According to Boltzmann equation in PET-OMat, on a structure that the potential relaxed and DFT didn't, CdFe2O4 (Fd-3m) (temperature: 300) has a wave-like tunneling fraction of κL at room temperature from the Boltzmann transport equation with a machine learning potential of 6.29 %, a four-phonon scattering fraction for heat-carrying phonons at room temperature (BTE, MLIP) of 4.3 %, a MLIP-BTE mean free path Λ50 at 50% thermal conductivity accumulation at room temperature of 60.3 nm, an aa component of the lattice thermal conductivity tensor at room temperature (phonon Boltzmann equation, ML interatomic potential) of 9.48 W/m·K, a phononic thermal conductivity κph parallel to the crystallographic b axis at room temperature from the BTE with a machine learning potential (MLP) of 9.48 W/m·K and a phonon thermal conductivity along the c axis at room temperature from the BTE with an ML potential of 9.48 W/m·K.
At the Boltzmann equation in PET-MAD, on a structure that the potential relaxed and DFT didn't level, GaInAg₂Te₄ (I4̄2m) (temperature: 300) shows a wave-like tunneling fraction of κL at room temperature from the Boltzmann transport equation with a machine learning potential of 4.00 %, a four-phonon scattering fraction for heat-carrying phonons at room temperature (BTE, MLIP) of 23.0 %, a MLIP-BTE mean free path Λ50 at 50% thermal conductivity accumulation at room temperature of 70.9 nm, an aa component of the lattice thermal conductivity tensor at room temperature (phonon Boltzmann equation, ML interatomic potential) of 2.34 W/m·K, a phononic thermal conductivity κph parallel to the crystallographic b axis at room temperature from the BTE with a machine learning potential (MLP) of 2.34 W/m·K and a phonon thermal conductivity along the c axis at room temperature from the BTE with an ML potential of 1.99 W/m·K.
At the Boltzmann equation in PET-MAD, on a structure that the potential relaxed and DFT didn't level, AlInCdSiSb₄ (I4̄) (temperature: 300) shows a wave-like tunneling fraction of κL at room temperature from the Boltzmann transport equation with a machine learning potential of 0.58 %, a four-phonon scattering fraction for heat-carrying phonons at room temperature (BTE, MLIP) of 13.8 %, a MLIP-BTE mean free path Λ50 at 50% thermal conductivity accumulation at room temperature of 334.2 nm, an aa component of the lattice thermal conductivity tensor at room temperature (phonon Boltzmann equation, ML interatomic potential) of 10.06 W/m·K, a phononic thermal conductivity κph parallel to the crystallographic b axis at room temperature from the BTE with a machine learning potential (MLP) of 10.06 W/m·K and a phonon thermal conductivity along the c axis at room temperature from the BTE with an ML potential of 8.35 W/m·K.
According to Boltzmann equation in PET-MAD, on a structure that the potential relaxed and DFT didn't, BeLaB₃O₇ (Pc) (temperature: 300) has a wave-like tunneling fraction of κL at room temperature from the Boltzmann transport equation with a machine learning potential of 4.22 %, a four-phonon scattering fraction for heat-carrying phonons at room temperature (BTE, MLIP) of 5.5 %, a MLIP-BTE mean free path Λ50 at 50% thermal conductivity accumulation at room temperature of 23.6 nm, an aa component of the lattice thermal conductivity tensor at room temperature (phonon Boltzmann equation, ML interatomic potential) of 7.53 W/m·K, a phononic thermal conductivity κph parallel to the crystallographic b axis at room temperature from the BTE with a machine learning potential (MLP) of 11.02 W/m·K and a phonon thermal conductivity along the c axis at room temperature from the BTE with an ML potential of 9.91 W/m·K.